First-principles data

Ca3YTe4 (space group R-3m) by r2SCAN+rVV10 -> shear modulus 30 GPa, Young's modulus 74 GPa